Compound, Space group, Theory, Result
Ce3Al, P6_3/mmc, LDA, unit cell volume (Z = 2) 189.1 Å³
RuP2, Immm, PBEsol, cell volume 87.55 Å³; number of atoms in the cell 6; volume per atom 14.59 Å³
InBN2, P-6m2, rVV10, conventional cell volume 62.79 Å³; number of atoms in the cell 4
A15 W3Si, Pm-3n, PBEsol, cell volume V (Z = 2) 117.6 Å³
NaAlGe2P4, I-4, r2SCAN, volume of the unit cell (Z = 2) 348.8 Å³
Cd3Ag, Cmmm, r2SCAN+SOC, unit cell volume (8 atoms) 159.4 Å³; volume per atom 19.92 Å³
Zr4Cu2C, Fd-3m, r2SCAN, cell volume (Z = 16) 1903 Å³; volume per atom 16.99 Å³
L10 TiGa, -, PBEsol, unit cell volume 30.16 Å³; number of atoms in the cell 2; volume per atom 15.08 Å³
RbTlI4, Pnna, HSE06, cell volume (Z = 4) 1227 Å³
ZrTi3B2, Cm, r2SCAN, unit cell volume (12 atoms) 168.2 Å³
Bi3ScO6, Ia-3, r2SCAN, cell volume (80 atoms) 1260 Å³
PtPd2Al, P4/mmm, r2SCAN, unit cell volume 58.39 Å³; number of formula units Z 1